Calculated properties

1. amorphous SnO2, O vacancy, mean over sites: HSE06 hybrid DFT (remark: this method failed its lab check; a learned potential made the glass; often metastable) transition level (+2/0) above Ev 2.62 eV, transition level (+2/0) below Ec -0.31 eV